DFT results

Crystal  Symmetry  System  Functional  Remark  Result
GaNb$_2$Te$_4$  #14  -  r²SCAN+rVV10  -  formation energy -0.6 eV atom⁻¹
B1 MgO  -  Ti dopant on a Mg site neighboring a B dopant on a Mg site  DFT-HSE06  B_Mg–Ti_Mg can rearrange into a lower defect  transition level ε(0/-1) measured from the VBM 5.78 eV; transition level ε(0/-1) measured down from the CBM 0.76 eV